## orthorhombic Ba2MgAs2 (space group Cmc21, no. 36)
DFT-r2SCAN results
remark: signs depend on the cell's orientation
NLO coefficient d33: 19.3 pm/V
NLO coefficient d31: -11.8 pm/V
NLO coefficient d32: -7.43 pm/V

## PbTeO3 (space group P41)
DFT-r2SCAN results
remark: signs depend on the cell's orientation
NLO coefficient d31: -0.97 pm/V
NLO coefficient d33: -0.48 pm/V

## cubic KMgBO3 (space group P213, no. 198)
DFT-r2SCAN results
remark: signs depend on the cell's orientation
NLO coefficient d14: 0.12 pm/V

## rhombohedral MgCdSeS (space group R3m, no. 160)
DFT-r2SCAN results
remark: signs depend on the cell's orientation
NLO coefficient d33: -12.0 pm/V
NLO coefficient d22: 7.58 pm/V
NLO coefficient d31: 2.49 pm/V

## HgZn3S4 (space group Pmn21)
DFT-r2SCAN results
remark: signs depend on the cell's orientation
NLO coefficient d33: 21.8 pm/V
NLO coefficient d31: -10.1 pm/V
NLO coefficient d32: -8.79 pm/V

## 3R-GaSe
DFT-r2SCAN results
remark: signs depend on the cell's orientation
NLO coefficient d22: 30.5 pm/V
NLO coefficient d33: -1.54 pm/V
NLO coefficient d31: -1.34 pm/V

## 10H-ZnS (space group P63mc, no. 186)
DFT-r2SCAN results
remark: signs depend on the cell's orientation
NLO coefficient d33: 11.5 pm/V
NLO coefficient d31: -5.44 pm/V

## tetragonal GaAlSb2 (space group I-42d, no. 122)
DFT-r2SCAN results
remark: signs depend on the cell's orientation
NLO coefficient d14: 137 pm/V

## triclinic InPSe3S (space group P1, no. 1)
DFT-r2SCAN results
remark: signs depend on the cell's orientation
NLO coefficient d14: -40.1 pm/V
NLO coefficient d31: 39.6 pm/V
NLO coefficient d32: -35.3 pm/V
NLO coefficient d13: -14.5 pm/V
NLO coefficient d22: -10.9 pm/V
NLO coefficient d11: -10.7 pm/V

## Zn2SnGeP4 (space group I-4)
DFT-r2SCAN results
remark: signs depend on the cell's orientation
NLO coefficient d14: -81.6 pm/V
NLO coefficient d31: -12.5 pm/V

## tetragonal AgAlSiSe4 (space group I-4, no. 82)
DFT-r2SCAN results
remark: signs depend on the cell's orientation
NLO coefficient d14: 19.4 pm/V
NLO coefficient d31: -1.73 pm/V

## Cu6TaVS8 (space group P-4m2)
DFT-r2SCAN results
remark: signs depend on the cell's orientation
NLO coefficient d31: -5.09 pm/V

## orthorhombic LiSrTa2O6(OH) (space group Ama2, no. 40)
DFT-r2SCAN results
remark: signs depend on the cell's orientation
NLO coefficient d32: -3.21 pm/V
NLO coefficient d33: -3.09 pm/V
NLO coefficient d31: -2.90 pm/V

## orthorhombic NaLiB4O7 (space group Fdd2, no. 43)
DFT-r2SCAN results
remark: signs depend on the cell's orientation
NLO coefficient d33: 0.35 pm/V
NLO coefficient d31: -0.23 pm/V
NLO coefficient d32: -0.09 pm/V

## rhombohedral Ag3VSeS3 (space group R3m, no. 160)
DFT-r2SCAN results
remark: signs depend on the cell's orientation
NLO coefficient d33: -9.93 pm/V
NLO coefficient d31: -1.97 pm/V
NLO coefficient d22: 1.92 pm/V

## monoclinic LaScGe2O7 (space group C2, no. 5)
DFT-r2SCAN results
remark: signs depend on the cell's orientation
NLO coefficient d22: -0.97 pm/V
NLO coefficient d16: -0.78 pm/V
NLO coefficient d14: -0.64 pm/V
NLO coefficient d23: 0.20 pm/V

## cubic MgZrIrAl (space group F-43m, no. 216)
DFT-r2SCAN results
remark: signs depend on the cell's orientation
NLO coefficient d14: -13.4 pm/V

## tetragonal Ag2InBS4 (space group I-4, no. 82)
DFT-r2SCAN results
remark: signs depend on the cell's orientation
NLO coefficient d31: -35.2 pm/V
NLO coefficient d14: 15.6 pm/V

## trigonal SrGeTeO6 (space group P312, no. 149)
DFT-r2SCAN results
remark: signs depend on the cell's orientation
NLO coefficient d22: -1.20 pm/V

## Y3ScO6 (space group Cmc21)
DFT-r2SCAN results
remark: signs depend on the cell's orientation
NLO coefficient d33: -4.28 pm/V
NLO coefficient d31: 3.50 pm/V
NLO coefficient d32: 1.79 pm/V

## monoclinic GeO2 (space group C2, no. 5)
DFT-r2SCAN results
remark: signs depend on the cell's orientation
NLO coefficient d23: 1.67 pm/V
NLO coefficient d22: -1.15 pm/V
NLO coefficient d16: -0.49 pm/V
NLO coefficient d14: -0.37 pm/V

## beta-Be(OH)2
DFT-r2SCAN results
remark: signs depend on the cell's orientation
NLO coefficient d14: -0.40 pm/V

## Ru2As3P (space group Pm)
DFT-r2SCAN results
remark: signs depend on the cell's orientation
NLO coefficient d11: -73.0 pm/V
NLO coefficient d33: 44.3 pm/V
NLO coefficient d32: 37.4 pm/V
NLO coefficient d13: -16.1 pm/V
NLO coefficient d12: -13.3 pm/V
NLO coefficient d31: 9.88 pm/V

## orthorhombic Y2WO6 (space group P212121, no. 19)
DFT-r2SCAN results
remark: signs depend on the cell's orientation
NLO coefficient d14: -0.60 pm/V

## tetragonal BaAg2GeS4 (space group I-42m, no. 121)
DFT-r2SCAN results
remark: signs depend on the cell's orientation
NLO coefficient d14: -8.89 pm/V

## tetragonal Y2CrO6 (space group I-42m, no. 121)
DFT-r2SCAN results
remark: signs depend on the cell's orientation
NLO coefficient d14: -0.11 pm/V

## trigonal GeSiO4 (space group P3121, no. 152)
DFT-r2SCAN results
remark: signs depend on the cell's orientation
NLO coefficient d11: 0.92 pm/V

## MgCdZn2Se4 (space group I-42m)
DFT-r2SCAN results
remark: signs depend on the cell's orientation
NLO coefficient d14: 16.2 pm/V

## Ga2SiS (space group I-42d)
DFT-r2SCAN results
remark: signs depend on the cell's orientation
NLO coefficient d14: -71.2 pm/V

## orthorhombic CaMg2CrN4 (space group Pmn21, no. 31)
DFT-r2SCAN results
remark: signs depend on the cell's orientation
NLO coefficient d33: -12.5 pm/V
NLO coefficient d31: 8.46 pm/V
NLO coefficient d32: 2.32 pm/V

## rhombohedral Ca3SiO5 (space group R3m)
DFT-r2SCAN results
remark: signs depend on the cell's orientation
NLO coefficient d33: -1.17 pm/V
NLO coefficient d31: 0.79 pm/V
NLO coefficient d22: 0.41 pm/V

## rhombohedral Ca2LaNbO6 (space group R3, no. 146)
DFT-r2SCAN results
remark: signs depend on the cell's orientation
NLO coefficient d33: -7.57 pm/V
NLO coefficient d22: 2.60 pm/V
NLO coefficient d11: -1.81 pm/V
NLO coefficient d31: -0.63 pm/V